formula	theory	remark	result
P63mc InN(11-20) on P-4m2 Ga2AsP(100) [zincblende (110)]	r2SCAN+rVV10 with HSE06 band edges	-	valence offset (film less substrate) -0.87 eV; conduction offset (film less substrate) -1.95 eV
R-3m Ba3As2O8 (0001)/Pn-3m Cu2O (111) junction	r2SCAN+rVV10 with HSE06 band edges	-	valence offset (film less substrate) -2.69 eV; conduction offset (film less substrate) 1.62 eV
P2/c ZnWO4 (010)/F-43m GaN (110) junction	r2SCAN+rVV10 with HSE06 band edges	-	valence offset (film less substrate) -1.71 eV; conduction offset (film less substrate) -0.367 eV
R-3m Bi2Te3 (0001)/P6322 BaAl2O4 (0001) junction	r2SCAN+rVV10 with HSE06 band edges	-	valence offset (film less substrate) 1.37 eV; conduction offset (film less substrate) -4.00 eV
P-4m2 AlInAs2 (100) [zincblende (110)]/Pnma YScO3 (001) junction	r2SCAN+rVV10 with HSE06 band edges	-	valence offset (film less substrate) 2.87 eV; conduction offset (film less substrate) -2.04 eV
R-3m RbDyO2(10-14) on P63/mmc MoSe2(0001), fit 2	r2SCAN+rVV10 with HSE06 band edges	4f levels left out	valence offset (film less substrate) 0.0341 eV; conduction offset (film less substrate) 3.67 eV
Pn-3m SiC2N4 (100)/I-4 BAsO4 (100) junction	r2SCAN+rVV10 with HSE06 band edges	-	valence offset (film less substrate) 2.53 eV; conduction offset (film less substrate) 1.35 eV
F-43m BP(110) on C2/c LuNbO4(110)	r2SCAN+rVV10 with HSE06 band edges	-	valence offset (film less substrate) 2.43 eV; conduction offset (film less substrate) -0.820 eV
P-3m1 MgO2H2 (0001)/P63/mmc WS2 (0001) junction	r2SCAN+rVV10 with HSE06 band edges	-	valence offset (film less substrate) -0.507 eV; conduction offset (film less substrate) 4.53 eV
P-1 In4Sn3O12 (100)/F-43m ZnS (110) junction	r2SCAN+rVV10 with HSE06 band edges	-	valence offset (film less substrate) -1.78 eV; conduction offset (film less substrate) -2.41 eV
F-43m SiC (110)/P-421m BaTe3 (100) junction	r2SCAN+rVV10 with HSE06 band edges	-	valence offset (film less substrate) -1.02 eV; conduction offset (film less substrate) -0.18 eV
P42/mnm ZnF2(110) on F-43m ZnS(110)	r2SCAN+rVV10 with HSE06 band edges	-	valence offset (film less substrate) -3.17 eV; conduction offset (film less substrate) -0.418 eV
Fm-3m NaF(100) on P213 RuSi(100)	r2SCAN+rVV10 with HSE06 band edges	-	valence offset (film less substrate) -5.00 eV; conduction offset (film less substrate) 3.14 eV
P63/mmc InSe (0001)/P63/mmc YSF (0001) junction	r2SCAN+rVV10 with HSE06 band edges	-	valence offset (film less substrate) 1.06 eV; conduction offset (film less substrate) -1.35 eV
P63/mmc MoSe2 (0001)/R-3m Ca2AsI (0001) junction	r2SCAN+rVV10 with HSE06 band edges	-	valence offset (film less substrate) -0.186 eV; conduction offset (film less substrate) -0.889 eV
F-43m BN (100)/Fd-3m Gd2Ti2O7 (100) junction	r2SCAN+rVV10 with HSE06 band edges	4f levels left out	valence offset (film less substrate) 1.82 eV; conduction offset (film less substrate) 3.12 eV
F-43m GaAs (110)/R-3m KYS2 (10-14) junction	r2SCAN+rVV10 with HSE06 band edges	-	valence offset (film less substrate) 1.60 eV; conduction offset (film less substrate) -0.350 eV
P-4m2 HgCdTe2 (001) [zincblende (100)]/Fm-3m BaSe (100) junction	r2SCAN+rVV10 with HSE06 band edges	-	valence offset (film less substrate) 0.68 eV; conduction offset (film less substrate) -1.55 eV
Pnma SrZnO2 (001)/P212121 BaGeO3 (001) junction	r2SCAN+rVV10 with HSE06 band edges	-	valence offset (film less substrate) 1.27 eV; conduction offset (film less substrate) -0.38 eV
P-1 In4Sn3O12 (001)/R-3m TlErS2 (0001) junction	r2SCAN+rVV10 with HSE06 band edges	4f levels left out	valence offset (film less substrate) -3.06 eV; conduction offset (film less substrate) -2.09 eV
I-42d CuGaSe2 (110)/I-42d CuInS2 (110) junction	r2SCAN+rVV10 with HSE06 band edges	-	valence offset (film less substrate) 0.25 eV
I-42d AgGaTe2 (101)/Fm-3m PbS (111) junction	r2SCAN+rVV10 with HSE06 band edges	-	valence offset (film less substrate) 0.0356 eV
Pnnm PtO2 (010)/Fm-3m KF (100) junction	r2SCAN+rVV10 with HSE06 band edges	-	valence offset (film less substrate) 0.0603 eV; conduction offset (film less substrate) -6.23 eV
Pnma CaSnO3 (010)/Fm-3m CaS (100) junction	r2SCAN+rVV10 with HSE06 band edges	-	valence offset (film less substrate) -1.61 eV; conduction offset (film less substrate) -0.793 eV